DFT results

At the r2SCAN level, BiPd2O4 [P-1] shows an EFG tensor eigenvalue V_zz for Bi of -33.8 ×10²¹ V/m², a η_Q(Bi) of 0.42, a modulus of the bismuth nuclear quadrupole coupling e²Qq/h of 344 MHz and a highest ν_NQR(Bi) of 56.6 MHz.

At the r2SCAN level, V3WMo [C2/m, #12] shows an EFG tensor eigenvalue V_zz for W of -1.43 ×10²¹ V/m², a η_Q(W) of 0.80, an EFG tensor eigenvalue V_zz for Mo of -0.66 ×10²¹ V/m², a η_Q(Mo) of 0.95, a modulus of the molybdenum nuclear quadrupole coupling e²Qq/h of 0.351 MHz and a highest ν_NQR(Mo) of 0.094 MHz.

At the r²SCAN+rVV10 level, CsLaHgCl6 [P-31c, #163] shows an EFG tensor eigenvalue V_zz for Cs of -2.04 ×10²¹ V/m², a η_Q(Cs) of 0.00, a modulus of the cesium nuclear quadrupole coupling e²Qq/h of 0.169 MHz, a highest ν_NQR(Cs) of 0.036 MHz and a η_Q(La) of 0.00.

According to r²SCAN+rVV10, NbS2Cl2 [C2/m] has an EFG tensor eigenvalue V_zz for Nb of 6.15 ×10²¹ V/m², a η_Q(Nb) of 0.26, a modulus of the niobium nuclear quadrupole coupling e²Qq/h of 47.6 MHz, a highest ν_NQR(Nb) of 7.88 MHz, an EFG tensor eigenvalue V_zz for Cl of -11.8 ×10²¹ V/m² and a η_Q(Cl) of 0.92.